crystal, symmetry, case, functional, remark, result
SrPtZn, P63/mmc, "In substituting for Zn, 1 in 8", DFT (PBEsol), doubtful, density of states within about 0.4 eV of the Fermi level 0.380 states/eV per atom
Ni2PtSn6, P-31m, -, r2SCAN meta-GGA, -, unscreened plasma energy of free electrons 5.12 eV; least unscreened plasma energy over polarisations 4.40 eV; lowest plasmon 14.60 eV; plasmonic quality −ε1/ε2 at 633 nm 0.32; sunlight absorbed by an opaque piece 30 %; daylight through a 10 nm film 17 %
LiCe5S8, I-4, -, r2SCAN meta-GGA, -, other spins edge below the valence band top 1.44 eV; other spins edge above the conduction band bottom 0.17 eV
HfTeSe, P2_1/m, -, r²SCAN+rVV10, -, interband ε2 (3 eV) 4.5; interband ε2 (5 eV) 9.1
AlCrO4, Cmmm, -, r²SCAN+U, -, mean Bader basin volume (Al) 3.2 Å³; mean Bader basin volume (Cr) 6.3 Å³; mean Bader basin volume (O) 11.3 Å³
SrCdS2, P6_3mc, -, r2SCAN meta-GGA, -, energy of formation -1.52 eV per atom
W2Mn21B6, I4mm, -, r2SCAN meta-GGA, -, density 8.30 g/cm³; energy above competing phases 58 meV/atom; cohesive energy 4.31 eV/atom; states at Fermi level 0.43 per eV per atom
Hf2Zr2NbC4N, P6_3/mmc, -, r2SCAN meta-GGA, -, theoretical band gap 0.00 eV
Rb2NaI3, Immm, -, HSE06 hybrid DFT, -, theoretical band gap 4.63 eV
K3Sb2, C2/c, -, r²SCAN+rVV10, -, absorption of a small sphere in water (400 to 700 nm) 4.3 μm²/μm³; absorption of a small sphere in water (700 to 1350 nm) 2.7 μm²/μm³
Mg2HgZnSe4, I-42m, "missing Se atom, in the growth regime where the defect forms most readily", r²SCAN+rVV10 with HSE06 band edges, further charges may be stable, formation energy with Fermi level at valence band top (charge +2) 0.22 eV; formation energy with Fermi level at valence band top (charge +1) 1.69 eV; formation energy with Fermi level at valence band top (charge 0) 2.06 eV
MgZnTe2, R3m, conduction-band electrons, r²SCAN+SOC, -, highest power factor over relaxation time (300 K) 1.6 ×10¹⁰ W/(m K² s); highest power factor over relaxation time (600 K) 5.3 ×10¹⁰ W/(m K² s); highest power factor over relaxation time (900 K) 16 ×10¹⁰ W/(m K² s)